Calculations on the Ti-Ru-Rh-Al compound TiRuRhAl [P4mm] with DFT (r2SCAN) yield an enthalpy of formation of -1.00 eV atom⁻¹.

Calculations on interstitial H in Se6S [C2] with the study of a defect (r2SCAN+rVV10, against HSE06's band edges) yield a defect formation energy at mid-gap under the most favorable growth conditions of 1.32 eV.